Y6ZnGe2S14 in P3, (10-10) surface, ending in half a plane of Zn over 2 S, from the bulk band edges / r2SCAN meta-GGA / surface electron affinity (EA): 3.3 eV
Ba3HfSn2O9 in P-3m1, (01-12) surface, ending in half a plane of O over BaSnO, 2 O and BaHfO, from the bulk band edges / r2SCAN meta-GGA / surface electron affinity (EA): 2.6 eV